DFT results

[r²SCAN] ZnAlON (space group Pmc21): density = 4.61 g/cm³, energy above competing phases = -10 meV/atom, cohesive energy = 4.87 eV/atom
[r²SCAN] hexagonal RuSn2Y6 (space group P-62m, hexagonal): density = 5.81 g/cm³
[r²SCAN+rVV10] NH4Eu(SO4)2 (space group P21/c): density = 3.66 g/cm³
[r²SCAN] trigonal N2Nd3O (space group P-3m1, trigonal): density = 7.01 g/cm³, energy above competing phases = 240 meV/atom
[r²SCAN+rVV10] melt-quenched amorphous Si-Te-Ge (34 at.% Te and 29 at.% Ge, balance Si) (remark: a learned potential made the glass): density = 4.517 g/cm³, Young's modulus = 47.499 GPa, mean coordination = 3.327, mean bond length = 2.504 Å, formation energy = 0.111 eV/atom
[r²SCAN] orthorhombic Fe2Sn3V (space group Cmmm, orthorhombic): density = 7.479 g/cm³, mean distance to the nearest neighbour = 2.683 Å, lattice constant a = 5.308 Å, lattice constant b = 9.664 Å, lattice constant c = 4.490 Å, mean distance from the V site to its 10 nearest neighbours = 2.729 Å
[r²SCAN+rVV10] Ag4CuAl2F12 (space group P-1): density = 5.72 g/cm³, energy above competing phases = 27 meV/atom, cohesive energy = 4.26 eV/atom
[r²SCAN] tetragonal Fe2WZr (space group P4/mmm, tetragonal): density = 10.78 g/cm³, mean distance to the nearest neighbour = 2.638 Å, lattice constant a = 3.057 Å, lattice constant c = 6.377 Å, mean distance from the W site to its 8 nearest neighbours = 2.587 Å
[r²SCAN] rhombohedral CaHfO3 (space group R3c, rhombohedral): density = 6.81 g/cm³, energy above competing phases = 16 meV/atom, cohesive energy = 7.03 eV/atom
[r²SCAN+rVV10] orthorhombic PScTi (space group Pnma, orthorhombic): density = 4.14 g/cm³, energy above competing phases = 24 meV/atom, cohesive energy = 5.47 eV/atom, states at Fermi level = 0.46 per eV per atom
[r²SCAN] orthorhombic AgGaSe2 (space group Ibam, orthorhombic): density = 5.791 g/cm³, mean distance to the nearest neighbour = 2.530 Å, lattice constant a = 6.438 Å, lattice constant b = 9.875 Å, lattice constant c = 6.054 Å, mean distance from the Ga site to its 4 nearest neighbours = 2.438 Å; vs measured: AgGaSe2 (chalcopyrite, I-42d): density 5.84 g/cm³ (X-ray)
[r²SCAN+rVV10] tetragonal CsCu2LiS4 (space group I-42m, tetragonal): density = 3.77 g/cm³, energy above competing phases = 102 meV/atom, cohesive energy = 3.53 eV/atom
[r²SCAN] monoclinic Nb2Pd5Pt5 (space group C2/m, monoclinic): density = 15.26 g/cm³, energy above competing phases = -7 meV/atom, cohesive energy = 5.63 eV/atom, states at Fermi level = 0.49 per eV per atom
[r²SCAN] orthorhombic CuLa2PdSi4 (space group Amm2, orthorhombic): density = 6.051 g/cm³, mean distance to the nearest neighbour = 2.603 Å, lattice constant a = 4.167 Å, lattice constant b = 4.314 Å, lattice constant c = 17.11 Å, mean distance from the Pd site to its 5 nearest neighbours = 2.448 Å
[PBEsol] cubic SiTi3 (space group Pm-3n, cubic): density = 4.730 g/cm³, mean distance to the nearest neighbour = 2.543 Å, lattice constant a = 4.940 Å, mean distance from the Ti site to its 14 nearest neighbours = 2.870 Å
[r²SCAN+rVV10] melt-quenched amorphous tin aluminum zinc oxide (Sn0.57Al0.35Zn0.08O1.745) (remark: a learned potential made the glass): density = 5.64 g/cm³